DFT results

| Crystal | Space group | Functional | Result |
|---|---|---|---|
| NaCo2S4 | P2/m | r²SCAN | cell volume (7 atoms) 126.0 Å³ |
| dysprosium manganese silicide (DyMn₄Si₂) | P4₂/mnm | GGA-PBE | cell volume 189.1 Å³; number of formula units Z 2; volume per atom 13.51 Å³ |
| cubic GaP | - | GGA-PBE | cell volume (8 atoms) 170.4 Å³; volume per atom 21.30 Å³ |
| Ho8Mg5Ni6 | P4/mbm | r²SCAN | cell volume (Z = 2) 836.8 Å³; volume per atom 22.02 Å³ |
| Sr3CaZr4O12 | P-42m | HSE | cell volume 273.7 Å³; number of atoms in the cell 20; volume per atom 13.69 Å³ |
| Ni2CuGa | I4/mmm | HSE | cell volume 91.67 Å³; number of formula units Z 2; volume per atom 11.46 Å³ |
| InSeS | P21/c | PET-OMat-S (machine-learned potential) | cell volume (12 atoms) 328.9 Å³ |
| lutetium gold arsenide (LuAu₃As₂) | C2/m | GGA-PBEsol | cell volume (24 atoms) 471.6 Å³ |
| yttrium cobalt nickel boride (YCo₂NiB) | P4/mmm | GGA-PBEsol | cell volume 60.02 Å³; number of formula units Z 1; volume per atom 12.00 Å³ |
| palladium zirconium chloride (PdZr₆Cl₁₅) | Im3̄m | r²SCAN+rVV10 | cell volume (Z = 2) 1090 Å³ |
| wurtzite ZnTe | P63mc | MACE-MPA-0 (machine-learned potential) | cell volume (Z = 2) 119.7 Å³ |
| Rb₂SiAs₂ | Ibam | HSE | cell volume 654.4 Å³; number of formula units Z 4 |
| intermetallic La₂Ru | Pnma | r²SCAN | cell volume 334.9 Å³; number of atoms in the cell 12 |
| B2 TiPd | - | r²SCAN | cell volume (2 atoms) 31.50 Å³ |
| Re2Cr | P-3m1 | MACE-MPA-0 (machine-learned potential) | cell volume (Z = 1) 42.71 Å³ |
| intermetallic InBi | Fm3̄m | GGA-PBEsol | cell volume (8 atoms) 238.9 Å³ |